Calculated properties

compound & symmetry & theory & remark & result \\
\hline
Ag2HgSnSe2S2 & C2 & r2SCAN+rVV10 & - & ρ 6.07 g/cm³; E_hull (compound itself excluded from the hull) 25 meV atom⁻¹; cohesive energy (E_coh) 3.02 eV atom⁻¹ \\
VNiPd6 & P4/mmm & DFT (r2SCAN) & - & ρ 10.8 g/cm³ \\
BaCo2RuO5 & No. 1 & r2SCAN+U & - & ρ 6.18 g/cm³; E_hull (compound itself excluded from the hull) 52 meV atom⁻¹; DOS at EF 0.12 per eV per atom \\
In3GaAs2SbP & No. 5 & DFT (r2SCAN) & - & ρ 5.357 g/cm³; average nearest-neighbor distance 2.569 Å; unit-cell parameter a 8.562 Å; length of lattice vector b 24.25 Å; unit cell dimension c 6.052 Å; lattice parameter β (conventional cell) 135.0 ° \\
MnRuSn4 & No. 97 & DFT (r2SCAN) & - & ρ 8.71 g/cm³; E_hull (compound itself excluded from the hull) 40 meV atom⁻¹; cohesive energy (E_coh) 3.83 eV atom⁻¹; DOS at EF 0.44 per eV per atom \\
Y3Fe2Al4 & No. 2 & DFT (r2SCAN) & - & ρ 4.68 g/cm³ \\
Ca2Ni4InSn3 & No. 115 & DFT (r2SCAN) & - & ρ 6.62 g/cm³ \\
Ca2Al2Ge2Te & R-3m & DFT (r2SCAN) & - & ρ 3.96 g/cm³; E_hull (compound itself excluded from the hull) 24 meV atom⁻¹; cohesive energy (E_coh) 3.92 eV atom⁻¹ \\
glassy Ge10S33Se57 & - & r2SCAN+rVV10 & a learned potential made the glass & mass density 3.553 g/cm³; elastic modulus (E) 12.446 GPa; ⟨CN⟩ 2.203; average nearest-neighbor bond length 2.280 Å; formation energy E_f -0.002 eV atom⁻¹ \\
ScZr4Se8 & No. 166 & DFT (r2SCAN) & - & ρ 5.51 g/cm³; E_hull (compound itself excluded from the hull) 2 meV atom⁻¹; cohesive energy (E_coh) 5.27 eV atom⁻¹; DOS at EF 0.38 per eV per atom \\
ZrPtAu7 & No. 44 & DFT (r2SCAN) & - & ρ 17.34 g/cm³; average nearest-neighbor distance 2.809 Å; unit-cell parameter a 4.187 Å; length of lattice vector b 8.647 Å; average distance from the Zr site to its 12 nearest neighbors 2.906 Å \\
TiW2Si3O14 & C2 & DFT (r2SCAN) & - & ρ 3.86 g/cm³; E_hull (compound itself excluded from the hull) 71 meV atom⁻¹; cohesive energy (E_coh) 6.43 eV atom⁻¹ \\
PbMg2SeTe2 & P3m1 & DFT (r2SCAN) & - & ρ 4.702 g/cm³; average nearest-neighbor distance 2.778 Å; unit-cell parameter a 4.439 Å; unit cell dimension c 12.21 Å; average distance from the Mg site to its 4 nearest neighbors 2.731 Å \\
HfSnO4 & P2/c & DFT (r2SCAN) & - & ρ 8.27 g/cm³; E_hull (compound itself excluded from the hull) 31 meV atom⁻¹; cohesive energy (E_coh) 6.30 eV atom⁻¹ \\
Sr7Mg16HgO24 & No. 42 & PBE0 & - & ρ 4.53 g/cm³; E_hull (compound itself excluded from the hull) 106 meV atom⁻¹ \\
Tb5ZnTe4 & No. 12 & r2SCAN+rVV10 & - & ρ 8.00 g/cm³; DOS at EF 0.364 per eV per atom \\
glassy W0.33Ti0.16Te0.51O2.33 & - & r2SCAN+rVV10 & a learned potential made the glass & mass density 5.657 g/cm³; elastic modulus (E) 49.126 GPa; average cation coordination number 4.740; average nearest-neighbor bond length 1.921 Å; formation energy E_f -1.861 eV atom⁻¹ \\
Sn4S5 & No. 87 & DFT (r2SCAN) & - & ρ 4.79 g/cm³; E_hull (compound itself excluded from the hull) 108 meV atom⁻¹; cohesive energy (E_coh) 3.47 eV atom⁻¹; DOS at EF 0.38 per eV per atom \\
SrCoSc2S6 & C2/m & DFT (r2SCAN) & - & ρ 3.06 g/cm³; E_hull (compound itself excluded from the hull) 181 meV atom⁻¹; cohesive energy (E_coh) 4.81 eV atom⁻¹; DOS at EF 0.18 per eV per atom \\
K2ZrF4Br2 & No. 139 & hybrid DFT (HSE06) & - & ρ 2.956 g/cm³; average nearest-neighbor distance 2.309 Å; unit-cell parameter a 7.107 Å; unit cell dimension c 9.013 Å; average F-site bond length (first coordination sphere) 1.995 Å \\
Hf6TcFe5 & No. 71 & DFT (r2SCAN) & - & ρ 12.85 g/cm³; E_hull (compound itself excluded from the hull) 62 meV atom⁻¹; cohesive energy (E_coh) 5.84 eV atom⁻¹; DOS at EF 0.22 per eV per atom \\
W3Se6S4 & C2 & r2SCAN+rVV10 & - & ρ 6.35 g/cm³; E_hull (compound itself excluded from the hull) 26 meV atom⁻¹; cohesive energy (E_coh) 4.67 eV atom⁻¹ \\
Nb2Rh & No. 69 & DFT (r2SCAN) & - & ρ 9.670 g/cm³; average nearest-neighbor distance 2.683 Å; unit-cell parameter a 3.536 Å; length of lattice vector b 4.412 Å; unit cell dimension c 12.71 Å; average distance from the Rh site to its 12 nearest neighbors 2.833 Å \\
amorphous Fe62Co27Ta11 & - & DFT (r2SCAN) & a learned potential made the glass & mass density 9.461 g/cm³; ⟨CN⟩ 12.685; average nearest-neighbor bond length 2.611 Å; formation energy E_f 0.083 eV atom⁻¹ \\